Calculations on orthorhombic Cu2Si (#65) with DFT (r2SCAN) yield a density of states at the Fermi level of 0.26 per eV per atom.
With r2SCAN+rVV10, we obtain for monoclinic Rb2CsSbBr6 (#14) a volume per atom of 39.3 Å³ per atom.